First-principles data

| Formula | Space group | Method | Bader volume averaged over K sites [Å3] | Bader volume averaged over Cu sites [Å3] | Bader volume averaged over Po sites [Å3] | Bader volume averaged over O sites [Å3] |
|---|---|---|---|---|---|---|
| CuK5PoO2 | P4/mmm, tetragonal | r2SCAN+rVV10 | 22.9 | 30.1 | 64.5 | 18.4 |